First-principles data

orthorhombic ordered Pb2SnSTe1.5Se0.5 (Amm2); LAK (remark: doubtful: it includes the strain energy of another functional's geometry); ΔE_mix vs. I4/mmm Pb2SnSSe2 and I4/mmm Pb2SnSTe2 -7.063 meV atom⁻¹
orthorhombic AgCNS (Pnnm), ε_biax = +1.5% in the (001) plane; r2SCAN; strain-induced change in total energy 0.863 meV atom⁻¹; average in-plane stress (σxx + σyy)/2 (tensile > 0) 0.478 GPa
rhombohedral CuGdO2 (R-3m); r2SCAN; ∂Eg/∂p 1.4 meV/GPa; calculated bandgap volume deformation potential αV -0.17 eV; calculated derivative of the smallest direct gap with respect to ln V -0.15 eV; normalized volume derivative of the magnetic moment, (V/M)(dM/dV) 0.02; inverse volume compressibility 120 GPa
C14 Mn2Hf (P63/mmc), vanadium at the hafnium position, site fraction 1/12; r²SCAN+rVV10 (remark: doubtful); electronic DOS in a window of about ±0.4 eV centered on the Fermi energy 0.815 states/eV per atom; spin polarization near the Fermi level 28.69 %; net spin magnetisation per cell 25.8 μ_B; highest spin moment of any atom 2.276 μ_B
trigonal barium antimonate (P-31m), vacant oxygen site (Va_O); r²SCAN with HSE06 band edges; ε(+2/+1) − Ev 2.55 eV; Ec − ε(+2/+1) 2.27 eV; ε(+1/0) − Ev 2.67 eV; Ec − ε(+1/0) 2.16 eV; ε(0/-1) − Ev 4.45 eV; Ec − ε(0/-1) 0.38 eV
monolayer BiOI on ZrTe2; r²SCAN+rVV10 with HSE06 band edges (remark: this method failed a lab check: a barrier's change between two contacts, against spectra); EF − Ev at the interface 1.865 eV
YAuIn2 (I4/mmm); r2SCAN; G 32.9 GPa; modulus of elasticity in tension 85.9 GPa; Poisson's ratio 0.30; mass density 9.31 g/cc; inverse volume compressibility 73.4 GPa; universal anisotropy factor AU 0.48
orthorhombic Sr2PO3N (Pnma); an optimally tuned hybrid with spin-orbit coupling; calculated bandgap 6.34 eV